At the DFT (r2SCAN) level, CeN6Sr3Th2 (space group C2/m) shows an electron mass (at 5° from c) of 2.9 m_e, an electron mass (at 5° from the normal to the bc plane) of 3.7 m_e and an electron mass (along b) of 3.9 m_e.

According to DFT (r2SCAN), Hf3Pt12Zn (space group P4/mmm) has a states at the Fermi level per eV per atom of its element (Hf 5d) of 0.14, a states at the Fermi level per eV per atom of its element (Pt 5d) of 0.46 and a states at the Fermi level per eV per atom of its element (Zn 3d) of 0.006.

At the DFT (r2SCAN) level, NiPtTiZn (space group I-4m2) shows a cohesive energy with spin-orbit coupling of 4.63 eV/atom.

According to r²SCAN+rVV10, BeS (space group P-3m1) has an exfoliation energy of 15.8 meV/Å², an exfoliation energy of 41 meV/atom, a layer ionisation energy of 6.84 eV and a layer electron affinity of 2.53 eV.

According to DFT (r2SCAN), scheelite-type EuMoO4 has an electrons per atom (filled shells, O 2p) of 4.7 and a band centre from the Fermi level (filled shells, O 2p) of -5.64 eV.

According to DFT (r2SCAN), Au5Ca4Zn3 (space group Pm) has a shear modulus of 19.3 GPa, a Young's modulus of 53.0 GPa, a Poisson ratio of 0.37, a density of 8.66 g/cm³, a hydrostatic bulk modulus of 67.2 GPa and a universal anisotropy index of 0.72.

At the DFT (LDA) level, the HgO3Pb(11-20) surface (space group R-3) (11.6 Å thick film) shows a surface ionization energy of 6.82 eV.

At the r²SCAN+rVV10 level, the Td-WTe2(001)/cubic GaP(110) interface shows a shortest distance across of 3.54 Å and an interface dipole of -0.12 eV.

At the r²SCAN+rVV10 level, Ca2ZrSe4 (space group Pbam) shows a distance to the next valence band of 0.19 eV.

At the r²SCAN+U+rVV10 level, CrF8Ti (space group I41/a) shows an energy of formation of -3.09 eV per atom.

At the DFT (r2SCAN) level, the (001) surface of Pt2CuAl (space group P4/mmm) (ending in half a plane of CuAl over 2 Pt) shows a tensile surface stress averaged over directions of 0.9 N/m.

According to HSE03, Cu2MgSrZn2 (space group P-3m1) has a calculated band gap of 0.00 eV.

According to r²SCAN + spin-orbit coupling, Fe15Pd (space group Pm-3m) has an orbital moments (spins along a, Pd) of 0.043 μB.

According to r²SCAN+rVV10 with HSE06 band edges, F on Te's site in AgCuInGaTe4 (space group I-4) (in the growth that favours it most) has a formation energy with Fermi level at valence band top (charge +1) of 1.36 eV and a formation energy with Fermi level at valence band top (charge -1) of 2.40 eV.

At the r²SCAN+rVV10 level, C16H20Mo6N6NiO22 (space group P-1) shows a net moment of 0.03 μB per atom.

At the DFT-PBEsol level, MgZn2SbS4 (space group I-42m) (remark: without LO-TO splitting) shows a top optical phonon of 330 cm⁻¹.

According to hybrid DFT (HSE06), Bi6Pt4Sr (space group C2/c) has a calculated band gap of 0.00 eV.

At the r²SCAN+rVV10 level, Br6CsHOs (space group P-1) shows a distance to the next valence band of its spin of 0.31 eV.

According to DFT (r2SCAN), MgRu2Y2 (space group P4/mbm) has an electrons per atom (filled shells, Y 4d) of 2.0, a band centre from the Fermi level (filled shells, Y 4d) of -2.01 eV, an electrons per atom (filled shells, Ru 4d) of 7.6 and a band centre from the Fermi level (filled shells, Ru 4d) of -1.81 eV.

According to r²SCAN+rVV10, the fcc Au(111)/monoclinic HfZrO4(001) [ferroelectric hafnia (100)] interface, coincidence cell 3 (remark: this method failed a lab check: work of separation) has a work of separation of 0.709 J/m².

According to r²SCAN+rVV10, Ba2AsTe4 (space group P21/m) has a field gradient Vzz (As) of 10.7 ×10²¹ V/m², a field gradient's asymmetry (As) of 0.75, a quadrupole coupling size (As) of 80.4 MHz and a highest NQR line (As) of 43.8 MHz.

At the DFT-PBEsol level, β-HgS (uniaxially strained by -3.6% along [111], zero transverse strain) shows an energy relative to the unstrained cell of 9.801 meV/atom and a uniaxial stress, positive in tension of -3.352 GPa.

According to r²SCAN+U, Co2B2O5 (space group P-1) has an energy above hull of 24 meV/atom and a density of 4.16 g/cm³.

According to DFT (r2SCAN), Pd2Sc5 (space group Cccm) has a nearest neighbours (Sc–Pd) of 2.62 Å.

At the DFT (r2SCAN) level, a configurationally random alloy of Ti1.167V3.833Se4 (space group I4/m) shows an energy of formation of -0.93 eV per atom.

At the r²SCAN+U+rVV10 level, Cl6Cs2CuV (space group P-3m1) shows a hole mass (in the ab plane) of 20 m_e and a hole mass (along c) of 19 m_e.

According to r²SCAN shifted to the HSE06 gap, Ba11O23W4 (space group P1) has a refractive index at 589 nm (at 30° from a) of 2.04, a refractive index at 589 nm (at 39° from b) of 2.05 and a refractive index at 589 nm (at 19° from c) of 2.06.

According to DFT (r2SCAN), GaIn2Zr3 (space group P4/mmm) has a lattice constant a of 3.116 Å, a lattice constant c of 12.88 Å, a density of 7.606 g/cm³, a mean distance to the nearest neighbour of 3.022 Å, a shortest distance from Ga to its first shell of neighbours of 2.928 Å and a longest distance from Ga to its first shell of neighbours of 3.116 Å.

According to DFT (r2SCAN), TaTi3Zn2 (space group Pmmm) has a nearest neighbours (Ti–Zn) of 2.74 Å and a nearest neighbours (Ti–Ta) of 2.81 Å.

According to DFT (r2SCAN), GaPd12Sn3 (space group P4/mmm) has a unscreened plasma energy of free electrons of 3.26 eV, a least unscreened plasma energy over polarisations of 3.18 eV, a plasmonic quality −ε1/ε2 at 633 nm of 0.28, a sunlight absorbed by an opaque piece of 36 %, a daylight through a 10 nm film of 15 % and a width of hyperbolic range of 0.00 eV.

At the DFT (r2SCAN) level, GaAl6P6Sb (space group R3m) shows a lattice constant a of 3.933 Å, a lattice constant c of 67.73 Å, a density of 2.961 g/cm³ and a mean distance to the nearest neighbour of 2.384 Å.

At the DFT (r2SCAN) level, NbZr2 (space group I4/mmm) shows a density of states within about 0.2 eV of the Fermi level of 1.616 states/eV per atom, a mean Fermi velocity of 3.467 10⁵ m/s, a Drude plasma energy (mean over directions) of 5.731 eV, a Drude plasma energy (in the basal plane) of 6.273 eV, a Drude plasma energy (along c) of 4.455 eV and a resistivity times mean free path, ρλ (mean over directions) of 6.590 10⁻¹⁶ Ω m².